| crystal | symmetry | functional | result |
|---|---|---|---|
| BSb | P4₂/mnm | PET-OMat-S (machine-learned potential) | cell volume (8 atoms) 154.9 Å³; volume per atom 19.36 Å³ |
| ordered GeS₀.₂₅Se₀.₂₅Te₀.₅ | P1 | rev-vdW-DF2 | volume of the unit cell (16 atoms) 403.5 Å³ |
| Zr₄NiSi | I422 | MACE-MPA-0 (machine-learned potential) | cell volume (Z = 2) 227.4 Å³ |
| ScNi₂Sb | P6₃/mmc | r2SCAN meta-GGA | volume of the unit cell (Z = 2) 125.4 Å³ |
| Cr₃Re₂B | P4₁32 | DFT (PBE) | conventional cell volume 289.2 Å³; number of formula units Z 4 |
| ordered CdSe₀.₂₅Te₀.₇₅ | R-3m | DFT (PBEsol) | unit cell volume (hexagonal axes, 24 atoms) 623.7 Å³; volume per atom 25.99 Å³ |
| PtAu₃ | Pmmm | DFT (PBEsol) | unit-cell volume 65.85 Å³; number of formula units Z 1; volume per atom 16.46 Å³ |
| CsLuO₂ | R-3m | r2SCAN+rVV10 | volume of the conventional unit cell (hexagonal axes, Z = 3) 208.9 Å³; volume per atom 17.41 Å³ |